Simulation summary

rMS-RPBEl gives rhombohedral In₃Al₂As₂Sb₃ [R3m, no. 160] a conventional cell volume (hexagonal axes) of 923.2 Å³, a number of atoms in the cell of 30 and a volume per atom of 30.77 Å³.

MACE-MPA-0 (machine-learned potential) predicts that orthorhombic Y₃BiO₄SeS [Amm2, no. 38] has a volume of the conventional unit cell of 353.2 Å³, a number of formula units Z of 2 and a volume per atom of 17.66 Å³.